Computed values

| Crystal | Space group | Method | Electronic permittivity by independent particles on HSE06's bands | Absorption coefficient at 193 nm on HSE06's bands [per μm] |
|---|---|---|---|---|
| Tl3NbSe4 | I-43m | HSE06 with independent particles | 7.84 | 140.94 |